{"compound": "Zr3HfCu2", "space_group": "P4/mmm", "method": "HSE06", "calculated band gap [eV]": 0.0}
{"compound": "CsPrSiTe4", "space_group": "P21/m", "method": "HSE06", "remark": "4f levels left out", "calculated band gap [eV]": 1.6}
{"compound": "Ta3Se4", "space_group": "P63/m", "method": "r²SCAN", "bare plasma frequency ω_pl [eV]": 1.96, "v_F,rms [×10⁵ m/s]": 2.65, "ρλ [×10⁻¹⁶ Ω m²]": 39.8, "minimum unscreened plasma frequency [eV]": 0.61, "maximum plasma energy ħω_p [eV]": 3.28, "ρλ product along the best axis [×10⁻¹⁶ Ω m²]": 14.7}
{"compound": "CrVS3", "space_group": "P21/m", "method": "r²SCAN", "electron density-of-states effective mass [m0]": 1.3, "effective conduction band density of states (300 K) [per cm³]": 3.7e+19, "splitting between the lowest CB and the next like-spin CB [eV]": 0.03, "effective mass of holes [m0]": 3.9, "hole density-of-states effective mass [m0]": 5.1, "N_v at 300 K [per cm³]": 2.9e+20}
{"compound": "α-copper indium diselenide", "system": "Mg substituting for Cu, optimal growth conditions for forming the defect", "method": "r²SCAN with HSE06 band edges", "remark": "further charges may be stable", "defect formation energy E^f for a mid-gap Fermi level [eV]": 0.00}
{"compound": "Rb2PdBi2", "space_group": "Cmcm", "method": "r²SCAN+rVV10", "main component V_zz of the EFG tensor at Bi [×10²¹ V/m²]": 55.6, "(V_xx − V_yy)/V_zz at the Bi site": 0.04, "magnitude of the Bi quadrupole coupling constant [MHz]": 568, "highest-frequency Bi NQR line [MHz]": 94.6}
{"compound": "BaMnSnBi", "space_group": "I4/mmm", "method": "r²SCAN+rVV10", "rigidity modulus [GPa]": 22, "tensile modulus [GPa]": 56}
{"compound": "Ti2Ni5Ir", "space_group": "Pbam", "method": "r²SCAN", "g(E_F) [per eV per atom]": 0.54}
{"compound": "Sc10In3Te3", "space_group": "P-62m", "method": "r²SCAN+rVV10", "mass density [g/cc]": 5.34, "decomposition energy (negative if stable) [meV atom⁻¹]": 29, "crystal binding energy relative to isolated atoms [eV per atom]": 4.36, "DOS at E_F [per eV per atom]": 0.49}
{"compound": "La0.25Y0.75NbO4", "space_group": "C2/c", "system": "configurationally random alloy", "method": "r²SCAN", "heat of mixing [meV atom⁻¹]": 8.0, "regular solution parameter Ω [eV per shared site]": 0.254, "mass density [g/cc]": 5.62, "(V − V_Vegard)/V_Vegard [%]": 0.0}
{"compound": "PdCuIn2", "space_group": "Fm-3m", "method": "HSE06", "volume per atom [Å³ per atom]": 17}
{"compound": "monoclinic gallium sesquisulfide", "space_group": "Cc", "system": "interstitial Ga", "method": "DD-RSH-CAM", "(-1/-3) thermodynamic transition level above the valence band edge [eV]": 3.39, "(-1/-3) thermodynamic transition level below the conduction band edge [eV]": 0.13}
{"compound": "Cu2Mg2(PO4)2(OH)2·5H2O", "space_group": "C2/c", "method": "r²SCAN+rVV10", "C46 [GPa]": -1.4}
{"compound": "PdSbSe4", "space_group": "C2/m", "method": "r²SCAN+rVV10", "unscreened Drude ħω_p [eV]": 2.61, "minimum unscreened plasma energy over polarizations [eV]": 2.29, "lowest plasmon frequency [eV]": 19.06, "α_s (opaque sample) [%]": 55, "visible light transmittance of a 10 nm film [%]": 24, "spectral width of the hyperbolic regime [eV]": 0.00}
{"compound": "film of hexagonal InGaO3(11-20) on tetragonal BaTiO3(110)", "method": "r²SCAN+rVV10 with HSE06 band edges", "valence band offset of the film with respect to the substrate [eV]": -0.582, "conduction band offset of the film with respect to the substrate [eV]": -0.569}
{"compound": "P2Te", "space_group": "P21/m", "method": "BEEF-vdW", "density of electronic states g(E) within roughly 0.2 eV on either side of the Fermi level [states/eV per atom]": 0.066}